According to DFT (r2SCAN), YAgSeS (space group P21) has a peak center of the strongest Raman line of 172 cm-1, a percentage share of the strongest Raman line in the spectrum's area of 12, a scattering efficiency of the strongest Raman line of 200 ×10⁻⁹ per cm per sr, a Raman scattering efficiency integrated over the whole spectrum of 1800 ×10⁻⁹ per cm per sr and an average high-frequency dielectric constant ε∞ of 7.40.

At the DFT (r2SCAN) level, VRhAs (space group Pnma) shows an electron effective mass m* of 0.87 mₑ.

At the DFT (r2SCAN) level, Mg3Ni4Sn2 (space group P-3m1) shows a CIELAB lightness L* of 74, an a* value of 0.00, a colour coordinate b* of 2 and a C* of 2.

At the DFT (r2SCAN) level, Fe2Rh3Pt2 (space group Cmmm) shows a σ_abs/V for a small spherical nanoparticle in water at λ = 400–700 nm of 9.2 μm²/μm³ and a σ_abs/V for a small spherical nanoparticle in water at λ = 700–1350 nm of 2.3 μm²/μm³.

According to PET-MAD-S 1.6 (machine-learned potential), Cd3N2 (space group C2/m) has an E_form of 0.46 eV/atom. Experiment gives Cd3N2 (Sc2O3 type, Ia-3) a formation enthalpy of 38.6 kcal/mol (298 K).

According to r2SCAN+D3(BJ), C3F3BrN2S3 (space group P21/m) has an E_form of -0.38 eV/atom.

At the DFT (r2SCAN) level, ordered Zr1.5Ti0.5Bi (space group Immm) shows a Bi NQCC (absolute value) of 5.31 MHz and a highest NQR transition frequency for Bi of 0.854 MHz.

At the r2SCAN+SOC level, conduction electrons in ZrTi2Ni2Pd2As4 (space group Pm) (remark: The undoped crystal's own electrons and holes change the coefficient by 10 μV/K or more up to 10²¹ per cm³ at 300 K, up to 10²¹ at 600 K and up to 10²¹ at 900 K, and the second set's often at heavier doping and lower temperature too. Those values hang on the overlap, and on giving electrons and holes the same relaxation time. r2SCAN can close a real gap) shows a maximum power factor divided by relaxation time at 300 K of 6.0 ×10¹⁰ W/(m K² s), a maximum power factor divided by relaxation time at 600 K of 7.5 ×10¹⁰ W/(m K² s) and a maximum power factor divided by relaxation time at 900 K of 3.4 ×10¹⁰ W/(m K² s).

According to DFT (r2SCAN), the 189Os Mössbauer spectrum of WOs3 (space group P63/mmc) has an Os isomer shift relative to a ¹⁸⁹Ir source of -0.75 mm/s.

According to DFT (r2SCAN), ordered In0.5Ga0.5F2 (space group Pnma) has a high-frequency dielectric constant ε∞ (r2SCAN) of 3.41.

At the r2SCAN shifted to the HSE06 gap level, AgO (space group I41/a) shows a calculated absorption onset energy minus bandgap of 0.19 eV, an absorption threshold for vertical transitions at α = 10 μm⁻¹ of 1.18 eV, an absorption coefficient at 589 nm from direct transitions of 38 per μm and a photovoltaic efficiency limit of a 0.5 μm film from direct optical transitions of 25.8 %.

At the DFT (r2SCAN) level, V6SiSb (space group Pm-3) shows an electric field gradient Vzz at V of -1.72 ×10²¹ V/m², an EFG asymmetry parameter η at the V site of 0.71, a V NQCC (absolute value) of 2.16 MHz, a highest NQR transition frequency for V of 0.438 MHz, an electric field gradient Vzz at Si of 0.00 ×10²¹ V/m² and an electric field gradient Vzz at Sb of 0.00 ×10²¹ V/m².

According to DFT (r2SCAN), MgRuAl4 (space group Pmma) has a σ_abs/V for a small spherical nanoparticle in water at λ = 400–700 nm of 8.9 μm²/μm³ and a σ_abs/V for a small spherical nanoparticle in water at λ = 700–1350 nm of 3.7 μm²/μm³.

According to DFT (r2SCAN), Pd4AuBi (space group C2/m) has a magnetization M of 0.00 μB per atom.

At the DFT (r2SCAN) level, VTe4O12 (space group P1) shows a convex hull distance ΔE_hull of 120 meV/atom, a cohesive energy of 4.01 eV/atom, a mass density of 5.43 g/cm³ and a SOC-corrected formation energy of -1.181 eV/atom.

According to strained cells' stresses (r2SCAN+rVV10), Si2Te3 (space group P1) (temperature: 900, bands: hse06, carriers: electrons, doping: 19) has a longitudinal elastic modulus (AMSET input) of 26 GPa.